* K$_3$Li$_3$Be$_5$F$_{16}$ [#2]: r²SCAN+rVV10 conventional cell volume 736.6 Å³, number of atoms in the cell 54
* Ti$_2$VCN$_2$ [#160]: r2SCAN meta-GGA conventional cell volume (hexagonal axes, 18 atoms) 169.0 Å³, volume per atom 9.390 Å³
* Cu3Ti-type Cu$_3$Sn: r2SCAN meta-GGA cell volume V 112.5 Å³, number of atoms in the cell 8, volume per atom 14.07 Å³
* SrMnF$_6$ [#166]: PBEsol+U conventional cell volume (hexagonal axes, Z = 3) 296.2 Å³
* MgSiP$_2$ [#166]: PET-OMAD-S (machine-learned potential) unit cell volume (hexagonal axes, 12 atoms) 195.5 Å³
* wurtzite CdO [P63mc]: HISS volume of the conventional unit cell 63.99 Å³, number of atoms in the cell 4
* LaSc2N3 [P-3m1]: DFT (PBEsol) unit cell volume 79.25 Å³, number of atoms in the cell 6, volume per atom 13.21 Å³
* OsP$_3$ [#2]: r2SCAN meta-GGA volume of the unit cell 246.4 Å³, number of atoms in the cell 16
* VRu$_3$ [#221]: HSE06 hybrid DFT unit cell volume (4 atoms) 52.75 Å³
* BaSiS$_3$ [#2]: r2SCAN meta-GGA conventional cell volume 820.8 Å³, number of atoms in the cell 30
* V$_3$Mo [#63]: PET-OMAD-S (machine-learned potential) unit cell volume (16 atoms) 215.6 Å³
* Y2VAsO8 [I-4m2]: r2SCAN meta-GGA volume of the unit cell 317.0 Å³, number of atoms in the cell 24
* Cd$_6$S$_3$SeTe$_2$ [#156]: DFT-LDA cell volume 328.5 Å³, number of atoms in the cell 12, volume per atom 27.38 Å³
* YbCl$_2$ [#61]: DFT-LDA cell volume V (24 atoms) 540.2 Å³
* LiCa$_2$ReO$_6$ [#225]: DFT (PBE) unit cell volume 462.3 Å³, number of atoms in the cell 40
* In$_2$Ga$_2$N$_3$As [#8]: r2SCAN meta-GGA unit cell volume (16 atoms) 256.1 Å³